DFT results

Formula, Symmetry, System, measured, Theory, Remark, Theoretical VBM–CBM gap [eV]
CuAu-ordered Ga2SbAs, P-4m2, -, "GaAs0.5Sb0.5 (alloy, F-43m): band gap 0.81 eV", HSEsol, -, 0.6
CAS2, #165, -, -, DD-r2SCANH, -, 9.1
LiPbTeF, #129, external pressure of 6 GPa, -, TASK, -, 2.0
Hf2NbMo3, R-3m, -, -, DFT (r2SCAN), -, 0.0
potassium titanium chloride (K3TiCl7), #8, -, -, hybrid DFT (HSE06), -, 3.2
PuSe2, P4/nmm, -, -, hybrid DFT (HSE06), -, 0.0
rubidium bismuth oxide (RbBiO3), #148, -, -, hybrid DFT (HSE06), -, 2.5
K8As2O, #2, -, -, r2SCAN+rVV10, -, 0.0
Y-Ru-Ni compound Y4Ru3Ni, -, "thin film exposing the (100) face, slab thickness ca. 7 Å, Miller indices {110} in the underlying cubic lattice, Co substitution at the outermost Ni positions", -, hybrid DFT (HSE06), -, 0.0
ordered ZrSe0.75S1.25, #8, -, -, HSE06+D3(BJ), -, 1.1
RbGaBiH, P3m1, -, -, hybrid DFT (HSE06), -, 0.4
Sr8AsP3Br4, #166, -, -, hybrid DFT (HSE06), -, 2.1
K3CdH5, I4/mcm, -, -, hybrid DFT (HSE06), -, 4.6
barium zinc silicide (BaZn2Si), #194, -, -, BEEF-vdW, -, 0.0
copper scandium titanium nitride (CuScTi2N4), #164, -, -, hybrid DFT (HSE06), -, 1.7
lutetium indium oxide (LuInO3), #185, -, -, hybrid DFT (HSE06), -, 3.4
orthorhombic germanium disulfide, #43, -, GeS2 (phase not stated): band gap 3.4 eV, GW (G0W0 from r2SCAN), -, 4.2
ordered Sn0.75Ge0.25Te, #156, -, -, hybrid DFT (HSE06), doubtful, 0.2
Mg5TeSe4, I-4m2, -, -, HSEsol, -, 2.7
Rb2GdTbTe4, P-3m1, -, -, hybrid DFT (HSE06), 4f levels left out, 2.0
gallium, #2, -, "Ga (phase not stated): band gap 0 eV (a metal, no gap)", DFT (r2SCAN), -, 0.0
Mg-Zr-In compound MgZr2In, #123, -, -, DFT (r2SCAN), -, 0.0
Ca5MgMn11BeP12, #1, -, -, DFT (r2SCAN), -, 0.7
Y-Rh-Ga compound Y3Rh5Ga2, #127, -, -, DFT (r2SCAN), -, 0.0